Computed values

formula	functional	remark	result
non-crystalline SiBC (atomic ratio Si:B:C = 21:35:44, ρ = 2.629 g/cm³)	r2SCAN+rVV10	a learned potential made the glass; this method failed its lab check; its conductivities tend to be low	600 K thermal conductivity by the Allen-Feldman (AF) method 1.93 W/(m K)
non-crystalline Si-Y-O-N (cation ratio Si:Y = 72:28, N/(N+O) = 0.1)	r2SCAN+rVV10	a learned potential made the glass; this method failed its lab check; its conductivities tend to be low	600 K thermal conductivity by the Allen-Feldman (AF) method 0.964 W/(m K)
non-crystalline Ge–Sb–Te–Se (28 at.% Ge, 14 at.% Sb, 34 at.% Te and 24 at.% Se)	r2SCAN+rVV10	a learned potential made the glass; this method failed its lab check; its conductivities tend to be low	600 K thermal conductivity by the Allen-Feldman (AF) method 0.153 W/(m K)
non-crystalline Ge–As–S (14 at.% Ge, 26 at.% As and 60 at.% S)	r2SCAN+rVV10	a learned potential made the glass; this method failed its lab check; its conductivities tend to be low	600 K thermal conductivity by the Allen-Feldman (AF) method 0.198 W/(m K)
non-crystalline Ge–Te (12 at.% Ge and 88 at.% Te)	r2SCAN+rVV10	a learned potential made the glass; this method failed its lab check; its conductivities tend to be low	100 K thermal conductivity by the Allen-Feldman (AF) method 0.129 W/(m K); 150 K thermal conductivity by the Allen-Feldman (AF) method 0.133 W/(m K); 200 K thermal conductivity by the Allen-Feldman (AF) method 0.135 W/(m K); 250 K thermal conductivity by the Allen-Feldman (AF) method 0.135 W/(m K); 400 K thermal conductivity by the Allen-Feldman (AF) method 0.136 W/(m K); 500 K thermal conductivity by the Allen-Feldman (AF) method 0.136 W/(m K)
non-crystalline Si-Al-O-N (cation ratio Si:Al = 53:47, N/(N+O) = 0.07)	r2SCAN+rVV10	a learned potential made the glass; this method failed its lab check; its conductivities tend to be low	600 K thermal conductivity by the Allen-Feldman (AF) method 1.32 W/(m K)
non-crystalline In-doped Ga₂O₃ (5 cation % In)	r2SCAN+rVV10	a learned potential made the glass; this method failed its lab check; its conductivities tend to be low	600 K thermal conductivity by the Allen-Feldman (AF) method 1.02 W/(m K)
non-crystalline TaO (atomic ratio Ta:O = 28.6:71.4)	r2SCAN+rVV10	a learned potential made the glass; this method failed its lab check; its conductivities tend to be low	600 K thermal conductivity by the Allen-Feldman (AF) method 0.813 W/(m K)
amorphous Si88Al12 oxynitride with 66% N	r2SCAN+rVV10	a learned potential made the glass; this method failed its lab check; its conductivities tend to be low	100 K thermal conductivity by the Allen-Feldman (AF) method 0.490 W/(m K); 150 K thermal conductivity by the Allen-Feldman (AF) method 0.785 W/(m K); 200 K thermal conductivity by the Allen-Feldman (AF) method 1.01 W/(m K); 250 K thermal conductivity by the Allen-Feldman (AF) method 1.18 W/(m K); 400 K thermal conductivity by the Allen-Feldman (AF) method 1.49 W/(m K); 500 K thermal conductivity by the Allen-Feldman (AF) method 1.59 W/(m K)
amorphous Ge36In5Se59	r2SCAN+rVV10	a learned potential made the glass; this method failed its lab check; its conductivities tend to be low	100 K thermal conductivity by the Allen-Feldman (AF) method 0.158 W/(m K); 150 K thermal conductivity by the Allen-Feldman (AF) method 0.169 W/(m K); 200 K thermal conductivity by the Allen-Feldman (AF) method 0.174 W/(m K); 250 K thermal conductivity by the Allen-Feldman (AF) method 0.177 W/(m K); 400 K thermal conductivity by the Allen-Feldman (AF) method 0.180 W/(m K); 500 K thermal conductivity by the Allen-Feldman (AF) method 0.181 W/(m K)
non-crystalline Ge–Se–S (28 at.% Ge, 49 at.% Se and 23 at.% S)	r2SCAN+rVV10	a learned potential made the glass; this method failed its lab check; its conductivities tend to be low	100 K thermal conductivity by the Allen-Feldman (AF) method 0.126 W/(m K); 150 K thermal conductivity by the Allen-Feldman (AF) method 0.135 W/(m K); 200 K thermal conductivity by the Allen-Feldman (AF) method 0.140 W/(m K); 250 K thermal conductivity by the Allen-Feldman (AF) method 0.142 W/(m K); 400 K thermal conductivity by the Allen-Feldman (AF) method 0.145 W/(m K); 500 K thermal conductivity by the Allen-Feldman (AF) method 0.146 W/(m K)
non-crystalline Si₀.₄₉₃C₀.₅₀₇:H (25 at.% H, ρ = 1.793 g/cm³)	r2SCAN+rVV10	a learned potential made the glass; this method failed its lab check; its conductivities tend to be low	100 K thermal conductivity by the Allen-Feldman (AF) method 0.291 W/(m K); 150 K thermal conductivity by the Allen-Feldman (AF) method 0.428 W/(m K); 200 K thermal conductivity by the Allen-Feldman (AF) method 0.528 W/(m K); 250 K thermal conductivity by the Allen-Feldman (AF) method 0.600 W/(m K); 400 K thermal conductivity by the Allen-Feldman (AF) method 0.721 W/(m K); 500 K thermal conductivity by the Allen-Feldman (AF) method 0.761 W/(m K)
non-crystalline Si₀.₄₄₁B₀.₁₀₃N₀.₄₅₆:H (32 at.% H, ρ = 2.419 g/cm³)	r2SCAN+rVV10	a learned potential made the glass; this method failed its lab check; its conductivities tend to be low	100 K thermal conductivity by the Allen-Feldman (AF) method 0.376 W/(m K); 150 K thermal conductivity by the Allen-Feldman (AF) method 0.566 W/(m K); 200 K thermal conductivity by the Allen-Feldman (AF) method 0.708 W/(m K); 250 K thermal conductivity by the Allen-Feldman (AF) method 0.816 W/(m K); 400 K thermal conductivity by the Allen-Feldman (AF) method 1.02 W/(m K); 500 K thermal conductivity by the Allen-Feldman (AF) method 1.09 W/(m K)
non-crystalline InHfSiOx (In:Hf:Si = 64:19:17)	r2SCAN+rVV10	a learned potential made the glass; this method failed its lab check; its conductivities tend to be low	600 K thermal conductivity by the Allen-Feldman (AF) method 0.790 W/(m K)
amorphous Si94Zn6 oxide	r2SCAN+rVV10	a learned potential made the glass; the cells have voids; this method failed its lab check; its conductivities tend to be low	600 K thermal conductivity by the Allen-Feldman (AF) method 1.08 W/(m K)
non-crystalline Ge–Te (31 at.% Ge and 69 at.% Te)	r2SCAN+rVV10	a learned potential made the glass; this method failed its lab check; its conductivities tend to be low	600 K thermal conductivity by the Allen-Feldman (AF) method 0.127 W/(m K)